{"compound": "Ba3Sr3Sb2P4", "space_group": "P-62m", "method": "r²SCAN+rVV10", "nearest-neighbour P–P distance [angstrom]": 2.31, "nearest-neighbour Sb–Sb distance [angstrom]": 2.85, "Sr–P nearest-neighbor distance [angstrom]": 3.06, "Ba–P nearest-neighbor distance [angstrom]": 3.38}
{"compound": "C8H8O2S2", "space_group": "P-1", "method": "r²SCAN+rVV10", "C–H nearest-neighbor distance [angstrom]": 1.08, "C–O nearest-neighbor distance [angstrom]": 1.23, "nearest-neighbour C–C distance [angstrom]": 1.36, "C–S nearest-neighbor distance [angstrom]": 1.72}
{"compound": "Rh2Ir2Pt", "space_group": "P-3m1", "method": "DFT-r2SCAN", "Rh–Ir nearest-neighbor distance [angstrom]": 2.68, "nearest-neighbour Pt–Pt distance [angstrom]": 2.72}
{"compound": "2H-LiTaS2", "space_group": "P63/mmc", "method": "DFT-r2SCAN", "Ta–S nearest-neighbor distance [angstrom]": 2.49, "Li–S nearest-neighbor distance [angstrom]": 2.55}
{"compound": "Au5Bi", "space_group": "Cmmm", "method": "DFT-r2SCAN", "nearest-neighbour Au–Au distance [angstrom]": 2.85, "Au–Bi nearest-neighbor distance [angstrom]": 3.04}
{"compound": "MgPtIn5", "space_group": "P4/mmm", "method": "DFT-r2SCAN", "Pt–In nearest-neighbor distance [angstrom]": 2.80, "nearest-neighbour In–In distance [angstrom]": 3.16, "Mg–In nearest-neighbor distance [angstrom]": 3.21}
{"compound": "Ba8In3", "space_group": "Pm-3m", "method": "DFT-r2SCAN", "Ba–In nearest-neighbor distance [angstrom]": 3.63}
{"compound": "MoCr7", "space_group": "R-3m", "method": "DFT-r2SCAN", "nearest-neighbour Cr–Cr distance [angstrom]": 2.56, "Mo–Cr nearest-neighbor distance [angstrom]": 2.59}
{"compound": "Li3PmHo2Te6", "space_group": "C2/m", "method": "r²SCAN+rVV10", "Li–Te nearest-neighbor distance [angstrom]": 2.98, "Ho–Te nearest-neighbor distance [angstrom]": 3.06, "Pm–Te nearest-neighbor distance [angstrom]": 3.13}
{"compound": "TlAgCeCl6", "space_group": "P-31c", "method": "r²SCAN+rVV10", "Ce–Cl nearest-neighbor distance [angstrom]": 2.64, "Ag–Cl nearest-neighbor distance [angstrom]": 2.72, "Tl–Cl nearest-neighbor distance [angstrom]": 3.11}
{"compound": "MoRu6Ga5", "space_group": "Immm", "method": "DFT-r2SCAN", "Ru–Ga nearest-neighbor distance [angstrom]": 2.58, "Mo–Ru nearest-neighbor distance [angstrom]": 2.62}
{"compound": "NiSiO3", "space_group": "C2/c", "method": "r²SCAN+U", "Si–O nearest-neighbor distance [angstrom]": 1.60, "Ni–O nearest-neighbor distance [angstrom]": 2.02}
{"compound": "Ca3Mg2In", "space_group": "Cmmm", "method": "DFT-r2SCAN", "Ca–In nearest-neighbor distance [angstrom]": 3.31, "Ca–Mg nearest-neighbor distance [angstrom]": 3.39}
{"compound": "Na4MoO2N2", "space_group": "P-1", "method": "DFT-r2SCAN", "Mo–N nearest-neighbor distance [angstrom]": 1.79, "Mo–O nearest-neighbor distance [angstrom]": 1.87, "Na–O nearest-neighbor distance [angstrom]": 2.29, "Na–N nearest-neighbor distance [angstrom]": 2.40}